Computed values

* Fe2Ni4PdPt (Pmmm): DFT-PBEsol cell volume V 94.98 Å³, number of atoms in the cell 8, volume per atom 11.87 Å³
* MnNa2S4Sn (I-4): DFT-r2SCAN cell volume V (Z = 2) 406.6 Å³
* CdGeO6SnZn (R3): MACE-MPA-0 (machine-learned potential) cell volume V (hexagonal axes) 381.7 Å³, number of atoms in the cell 30
* Cu3NbSeTe3 (R3m): DFT-PBEsol cell volume V (hexagonal axes, Z = 3) 583.8 Å³